Calculated properties

Q: What does DFT-r2SCAN give for LiSn2F5 [No. 9]?
A: The energy above hull is 59 meV/atom, the cohesive energy is 4.10 eV/atom, the density is 4.73 g/cm³ and the formation energy with spin-orbit coupling is -2.531 eV/atom.

Q: What does r2SCAN+rVV10 give for Au2(SeO3)2(SeO4) [No. 36]?
A: The energy above hull is 8 meV/atom, the cohesive energy is 3.48 eV/atom, the density is 6.03 g/cm³ and the formation energy with spin-orbit coupling is -0.539 eV/atom.